Calculated properties

When the (010) surface of Ga4(O2)F10 (space group C2/m) is calculated with r2SCAN+rVV10 (remark: may be polar), the E_surf is 0.83 J m-2. When a (110)-oriented surface of Sr2ThO4 (space group Pbam, #55) is calculated with r2SCAN meta-GGA, the E_surf is 1.00 J m-2.